First-principles data

When Co1 Ir1 Nb10 in C2/m is calculated with r2SCAN meta-GGA, the mean distance from Ir to its 8 nearest neighbours is 2.783 Å and the mean distance from Co to its 8 nearest neighbours is 2.776 Å.